Calculated properties

Calculations on triclinic C16H10F2O3 (P-1) with HSE06 hybrid DFT yield a calculated minimum vertical gap between the valence and conduction bands of 3.16 eV and a calculated band-gap energy (incl. SOC) of 3.10 eV.
Calculations on orthorhombic B4Ba3H12O3 (Cmc21) with HSE06 hybrid DFT yield a calculated minimum vertical gap between the valence and conduction bands of 5.41 eV and a calculated band-gap energy (incl. SOC) of 5.41 eV.
Calculations on BiIn3Se6 (P21/m) with HSE06 hybrid DFT yield a calculated minimum vertical gap between the valence and conduction bands of 1.72 eV, a calculated band-gap energy (incl. SOC) of 1.43 eV and a calculated minimum vertical band gap in the presence of SOC of 1.46 eV.
Calculations on monoclinic Br6K2MgSr (P21/c) with HSE06 hybrid DFT yield a calculated minimum vertical gap between the valence and conduction bands of 5.62 eV, a calculated band-gap energy (incl. SOC) of 5.45 eV and a calculated minimum vertical band gap in the presence of SOC of 5.45 eV.